Computed values

With HSE06 + spin-orbit coupling, we obtain for holes in VBiBa2O6 (space group Cmc2_1) a S (300 K, doping 1e+18 cm⁻³) of 702 uV/K, a S (300 K, doping 1e+19 cm⁻³) of 503 uV/K, a S (300 K, doping 1e+20 cm⁻³) of 304 uV/K and a S (300 K, doping 1e+21 cm⁻³) of 103 uV/K.